NbTe₂ in P6̄m2 by HSE06 -> computed bandgap energy 0.00 eV [experimental value: NbTe2 (C2/m): band gap = 0 eV (a metal, no gap)]
PuSI in Pmmn by HSE06 -> computed bandgap energy 1.66 eV